Simulation summary

Task: estimate the r²SCAN+U result for triclinic NiP₂O₇ (P1̄).
Answer: mean Bader basin volume (Ni) 8.3 Å³, mean Bader basin volume (P) 2.8 Å³ and mean Bader basin volume (O) 15.5 Å³